Simulation summary

With DFT-r2SCAN, we obtain for YCu2Ga (P6_3/mmc) an energy above the hull (EAH) of 56 meV/atom, an atomisation energy per atom of 4.08 eV per atom, an electronic DOS g(E_F) of 0.57 per eV per atom, a bare Sommerfeld coefficient of 5.32 mJ/(mol K²) and a mass per unit volume of 6.97 g/cc.